Calculated properties

r2SCAN+rVV10 run on CuPd2F11 (Ibam) finished: spin polarisation at Fermi level = 98 %
r²SCAN run on PaTaMn2H6 (R-3m) finished: spin polarisation at Fermi level = 100 %
r²SCAN run on Ni₃PdV₂ (Pmm2) finished: spin polarisation at Fermi level = -2 %
r²SCAN run on CuINiO₆ (P4₂nm) finished: spin polarisation at Fermi level = -100 %